DFT results

compound & space group & system & experiment & functional & result \\
\hline
GeO$_2$ (germania) & C2/c & - & GeO2 (amorphous, vitreous): shear modulus = 18.1 GPa (298 K), Young's modulus = 43.3 GPa (298 K) & r2SCAN & shear modulus G 38 GPa; modulus of elasticity 99 GPa \\
La$_2$ScSn$_2$ & P4/mbm & - & - & r2SCAN & Curie temperature (Tc) 38 K; MFA critical temperature T$_c$ 45 K; θ$_{CW}$ 45 K; bandwidth of spin-wave excitations 57 meV \\
Sr4ZnSn & P-1 & 119Sn Mössbauer spectrum & - & r2SCAN & Sn IS vs. CaSnO$_3$ or SnO$_2$ 1.93 mm/s \\
C$_3$H$_5$AuClN & P2$_1$/m & - & - & HSE06+BSE & lowest direct exciton binding energy 1.756 eV; first bright exciton energy E$_X$ 3.268 eV; index of refraction n at a wavelength of 589 nm accounting for electron-hole attraction 1.886 \\
Ag$_2$CdS$_2$Se$_2$Si & C2 & substitutional Sr on the Ag site & - & r²SCAN with HSE06 band edges & ε(+/0) − E$_v$ 1.69 eV; E$_c$ − ε(+/0) 0.03 eV \\
MoV$_{11}$ & Immm & - & - & r2SCAN & minimum V–V interatomic distance 2.56 Å; shortest V–Mo bond length 2.59 Å \\
CoIr$_3$ & P6$_3$/mmc & recoil-free γ-ray resonance absorption by iridium-193 & - & r2SCAN & Ir isomer shift relative to Ir metal 0.22 mm/s \\
FeNiP$_2$Y & I$\bar{4}$m2 & - & - & r²SCAN with spin–orbit coupling & orbital magnetic moment of nickel with spins along c 0.011 μ_B; orbital moment per Ni atom (M ∥ a) 0.003 μ_B \\